First-principles data

According to PET-OMat-S (machine-learned potential), monoclinic Cs$_2$HfCl$_4$Br$_2$ (C2/m) has a volume of the unit cell (Z = 2) of 645.9 Å³.
According to r2SCAN+rVV10, cubic NF$_3$ (P2$_1$3) has a volume of the unit cell (16 atoms) of 217.8 Å³ and a volume per atom of 13.61 Å³.
According to PBEsol, orthorhombic CoSnAl$_2$ (Cmcm) has a volume of the unit cell of 252.6 Å³ and a number of formula units Z of 4.
At the r2SCAN level, cubic Ba$_3$SnTe$_4$ (Pm$\bar{3}$m) shows a volume of the unit cell (8 atoms) of 332.7 Å³.
At the r2SCAN level, tetragonal Mn$_6$Ti$_2$N$_7$ (P4/mmm) shows a volume of the unit cell of 145.5 Å³, a number of atoms in the cell of 15 and a volume per atom of 9.700 Å³.
According to GFN1-xTB (tight binding), monoclinic CuAgCdI$_4$ (C2) has a volume of the unit cell (Z = 2) of 495.1 Å³.
According to r2SCAN, cubic CdO (Fm$\bar{3}$m) has a volume of the unit cell of 105.5 Å³, a number of atoms in the cell of 8 and a volume per atom of 13.18 Å³.
According to r2SCAN, trigonal KFe$_4$O$_7$ (P312) has a volume of the unit cell (Z = 1) of 153.5 Å³.
At the LDA level, orthorhombic CGe$_2$Si$_5$ (Pmm2) shows a volume of the unit cell (8 atoms) of 139.8 Å³.
At the PBE level, cubic IrAu (Pm$\bar{3}$m) shows a volume of the unit cell of 32.30 Å³ and a number of atoms in the cell of 2.
At the r2SCAN level, monoclinic K$_2$MoH$_7$ (C2/c) shows a volume of the unit cell of 439.6 Å³ and a number of atoms in the cell of 40.
At the r2SCAN+rVV10 level, orthorhombic PbSn$_3$Po$_4$ (Cmmm) shows a volume of the unit cell (Z = 2) of 551.5 Å³.
According to MACE-MPA-0 (machine-learned potential), Pd2AgS3 (P-3m1) has a volume of the unit cell (12 atoms) of 229.1 Å³.
According to PBE+D3(BJ), SnPtS4 (P-3m1) has a volume of the unit cell (Z = 1) of 120.4 Å³.
At the r2SCAN level, rock-salt InTe shows a volume of the unit cell (8 atoms) of 242.0 Å³.
At the PET-OMAD-S+D3(BJ) (machine-learned potential) level, Ga2TeSe (R3m) shows a volume of the unit cell (hexagonal axes) of 303.4 Å³ and a number of formula units Z of 3.
According to PET-MAD-S 1.6 (machine-learned potential), Li2Ca2PAs (Pmm2) has a volume of the unit cell of 123.5 Å³, a number of atoms in the cell of 6 and a volume per atom of 20.59 Å³.
At the r2SCAN level, Han purple (BaCuSi$_2$O$_6$) (I4$_1$/acd) shows a volume of the unit cell of 2242 Å³ and a number of atoms in the cell of 160.
At the r2SCAN level, CaLa2ZrSe6 (Pnnm) shows a volume of the unit cell of 1036 Å³ and a number of formula units Z of 4.
At the r2SCAN+D4 level, CNSeI (Pnma) shows a volume of the unit cell of 423.0 Å³ and a number of formula units Z of 4.
At the r2SCAN level, monoclinic Sr$_2$Mg$_2$Zn$_2$Si$_3$Ge (C2) shows a volume of the unit cell (20 atoms) of 417.9 Å³ and a volume per atom of 20.89 Å³.
According to r2SCAN+rVV10, AgAlP2Se6 (C2) has a volume of the unit cell (Z = 2) of 471.2 Å³ and a volume per atom of 23.56 Å³.
At the PBEsol level, cubic Al$_2$Ni (Fm$\bar{3}$m) shows a volume of the unit cell of 179.2 Å³ and a number of atoms in the cell of 12.
According to r2SCAN, Ag2FePbS4 (Fmm2) has a volume of the unit cell (32 atoms) of 760.5 Å³.